Calculated properties

crystal, space group, method, result
Cs₂AgNbS₄, Fddd, DFT-PBEsol, unit cell volume (Z = 8) 2009 Å³
Fe₂AlSe₂, I4/mmm, DFT-PBEsol, unit cell volume 170.8 Å³; number of atoms in the cell 10